DFT results

Ba2V2O5 (space group P4/mmm) was studied in PBEsol+DMFT, where its electronic specific-heat coefficient γ equals 37.917 mJ/(mol K²).